rev-vdW-DF2 run on YZrIn2 [Fm-3m] finished: cell volume V (Z = 4) = 382.6 Å³